Simulation summary

KTP-type TlTiO(PO<sub>4</sub>) by HSEsol -> calculated smallest valence-to-conduction band separation at the same k-point 4.02 eV